According to r²SCAN, AuCrS2 (space group R-3m) has a vibrational entropy (50 K) of 18.8 J/(mol K), a vibrational entropy (100 K) of 42.8 J/(mol K), a vibrational entropy (200 K) of 86.0 J/(mol K), a vibrational entropy (298 K) of 119.2 J/(mol K), a vibrational entropy (600 K) of 184.4 J/(mol K) and a vibrational entropy (1000 K) of 234.0 J/(mol K).